- BaCO₃ [R3m, No. 160], +3% axial strain in the [0001] direction: PBE electron effective mass m* 0.81 mₑ
- NaLiMg₂Bi₂ [P-3m1, No. 164]: HSE06 theoretical Eg (direct) 0.72 eV